First-principles data

NaCl-type InP | r2SCAN | magnetic moment 0.00 μB/formula unit
Sr2NiPd (space group R3m) | r2SCAN+rVV10 | magnetic moment 0.00 μB/formula unit